Task: estimate the r²SCAN result for Co4Ga3Ge in Im-3m, #229.
Answer: CIE 1976 a,b chroma 6, L* 75.1, a* (redness/greenness) -3, colour coordinate b* 4, lowest principal plasma energy 3.09 eV and intermediate-to-maximum principal plasma frequency ratio 1